* hexagonal AuCN (P6mm): r²SCAN+rVV10 shifted to the HSE06 gap calculated onset energy in excess of the band gap Eg 0.49 eV, direct absorption onset at α = 10 μm⁻¹ 2.23 eV, direct absorption coefficient at 589 nm 6.4 per μm, theoretical maximum power conversion efficiency of a 0.5 μm thick solar cell from direct absorption 15.7 %
* rhombohedral ordered Ba0.8Sr0.2Te (R-3m): r²SCAN+rVV10 shifted to the HSE06 gap calculated onset energy in excess of the band gap Eg 0.48 eV, direct absorption onset at α = 10 μm⁻¹ 2.93 eV, direct absorption coefficient at 589 nm 0.00 per μm, theoretical maximum power conversion efficiency of a 0.5 μm thick solar cell from direct absorption 6.0 %
* Rb2TcBr5Cl (I4mm): r²SCAN+rVV10 shifted to the HSE06 gap calculated onset energy in excess of the band gap Eg 0.26 eV, direct absorption onset at α = 10 μm⁻¹ 3.00 eV, direct absorption coefficient at 589 nm 0.00 per μm, theoretical maximum power conversion efficiency of a 0.5 μm thick solar cell from direct absorption 6.3 %
* orthorhombic Cs2NiMoSe4 (Fddd): r²SCAN+rVV10 shifted to the HSE06 gap calculated onset energy in excess of the band gap Eg 0.45 eV, direct absorption onset at α = 10 μm⁻¹ 1.97 eV, theoretical maximum power conversion efficiency of a 0.5 μm thick solar cell from direct absorption 19.1 %
* CaCuPuSe3 (Cmcm): r²SCAN shifted to the HSE06 gap calculated onset energy in excess of the band gap Eg 0.46 eV, direct absorption onset at α = 10 μm⁻¹ 2.12 eV, direct absorption coefficient at 589 nm 8.9 per μm, theoretical maximum power conversion efficiency of a 0.5 μm thick solar cell from direct absorption 17.9 %
* monoclinic NaMgIrH4 (P21/m): r²SCAN shifted to the HSE06 gap calculated onset energy in excess of the band gap Eg 0.95 eV, direct absorption onset at α = 10 μm⁻¹ 2.98 eV, direct absorption coefficient at 589 nm 0.00 per μm, theoretical maximum power conversion efficiency of a 0.5 μm thick solar cell from direct absorption 5.9 %
* orthorhombic Sr3V2H2O5 (Immm): r²SCAN shifted to the HSE06 gap calculated onset energy in excess of the band gap Eg 0.61 eV, direct absorption onset at α = 10 μm⁻¹ 3.71 eV, direct absorption coefficient at 589 nm 0.00 per μm, theoretical maximum power conversion efficiency of a 0.5 μm thick solar cell from direct absorption 3.3 %
* tetragonal PbZrO4 (I41md): r²SCAN shifted to the HSE06 gap calculated onset energy in excess of the band gap Eg 0.63 eV, direct absorption onset at α = 10 μm⁻¹ 3.69 eV, direct absorption coefficient at 589 nm 0.00 per μm, theoretical maximum power conversion efficiency of a 0.5 μm thick solar cell from direct absorption 4.4 %
* Ag3AuS2 (R32): r²SCAN shifted to the HSE06 gap calculated onset energy in excess of the band gap Eg 0.36 eV, direct absorption onset at α = 10 μm⁻¹ 2.86 eV, direct absorption coefficient at 589 nm 0.00 per μm, theoretical maximum power conversion efficiency of a 0.5 μm thick solar cell from direct absorption 10.9 %
* monoclinic NaMgMnCl6 (C2/c): r²SCAN+U shifted to the HSE06 gap calculated onset energy in excess of the band gap Eg 0.06 eV, direct absorption onset at α = 10 μm⁻¹ 2.71 eV, direct absorption coefficient at 589 nm 0.091 per μm, theoretical maximum power conversion efficiency of a 0.5 μm thick solar cell from direct absorption 18.7 %
* monoclinic SrLa2IrO6 (P21/c): r²SCAN shifted to the HSE06 gap calculated onset energy in excess of the band gap Eg 0.02 eV, direct absorption onset at α = 10 μm⁻¹ 1.75 eV, direct absorption coefficient at 589 nm 4.8 per μm, theoretical maximum power conversion efficiency of a 0.5 μm thick solar cell from direct absorption 20.4 %
* monoclinic CrTaMoO6 (C2/c): r²SCAN+U shifted to the HSE06 gap calculated onset energy in excess of the band gap Eg 0.28 eV, direct absorption onset at α = 10 μm⁻¹ 3.28 eV, direct absorption coefficient at 589 nm 4.8 per μm, theoretical maximum power conversion efficiency of a 0.5 μm thick solar cell from direct absorption 24.6 %
* monoclinic CuAlGe2S6 (C2/c): r²SCAN shifted to the HSE06 gap calculated onset energy in excess of the band gap Eg 0.19 eV, direct absorption onset at α = 10 μm⁻¹ 2.78 eV, direct absorption coefficient at 589 nm 0.00 per μm, theoretical maximum power conversion efficiency of a 0.5 μm thick solar cell from direct absorption 9.9 %
* orthorhombic CaSc2Te4 (Imma): r²SCAN shifted to the HSE06 gap+SOC calculated onset energy in excess of the band gap Eg 0.88 eV, direct absorption onset at α = 10 μm⁻¹ 2.02 eV, direct absorption coefficient at 589 nm 13 per μm, theoretical maximum power conversion efficiency of a 0.5 μm thick solar cell from direct absorption 12.9 %
* tetragonal Fr2HgF5 (P4/mmm): r²SCAN shifted to the HSE06 gap calculated onset energy in excess of the band gap Eg 0.58 eV, direct absorption onset at α = 10 μm⁻¹ 2.25 eV, direct absorption coefficient at 589 nm 0.00 per μm, theoretical maximum power conversion efficiency of a 0.5 μm thick solar cell from direct absorption 3.8 %
* wurtzite-stannite Ag2ZnSiS4: r²SCAN shifted to the HSE06 gap calculated onset energy in excess of the band gap Eg 0.44 eV, direct absorption onset at α = 10 μm⁻¹ 4.19 eV, direct absorption coefficient at 589 nm 0.00 per μm, theoretical maximum power conversion efficiency of a 0.5 μm thick solar cell from direct absorption 6.2 %